Simulation summary

Within r2SCAN+rVV10, BiSbSe4 in C2/m is found to have a unit cell volume of 665.0 Å³, a number of formula units Z of 4 and a volume per atom of 27.71 Å³. Within SOGGA, cubic NbRu₇ in No. 225 is found to have a volume of the conventional unit cell (32 atoms) of 438.1 Å³ and a volume per atom of 13.69 Å³. trigonal V₄Ga₂GeC in No. 164 was studied in PBEsol, where its volume of the conventional unit cell equals 103.2 Å³ and its number of atoms in the cell equals 8. Within PET-OMAD-S (machine-learned potential), SrMg4Ge3 in P4/mmm is found to have a cell volume of 178.6 Å³ and a number of formula units Z of 1. Within r2SCAN, orthorhombic Zr₂Al₃ in No. 63 is found to have a volume of the conventional unit cell (20 atoms) of 373.0 Å³. Within PBEsol, monoclinic ZrTiNb₄Mo₆ in No. 12 is found to have a volume of the conventional unit cell of 392.8 Å³ and a number of formula units Z of 2. rhombohedral Zn₂InSbO₆ in No. 146 was studied in r2SCAN, where its cell volume V (hexagonal axes, Z = 3) equals 339.9 Å³ and its volume per atom equals 11.33 Å³. tetragonal Ca₅Au₃ in No. 140 was studied in r2SCAN, where its volume of the conventional unit cell equals 887.7 Å³, its number of atoms in the cell equals 32 and its volume per atom equals 27.74 Å³. Heusler Ni₂HfSn was studied in HSE06+D3, where its volume of the conventional unit cell (Z = 4) equals 231.5 Å³. hexagonal Fe₆Al₂B in No. 189 was studied in r2SCAN, where its volume of the conventional unit cell (Z = 1) equals 103.4 Å³. Within r2SCAN, tetragonal CoMg₂In₂ in No. 123 is found to have a unit cell volume of 114.1 Å³, a number of atoms in the cell of 5 and a volume per atom of 22.83 Å³. rutile SnO₂ was studied in RPBE, where its unit-cell volume equals 77.28 Å³ and its number of atoms in the cell equals 6.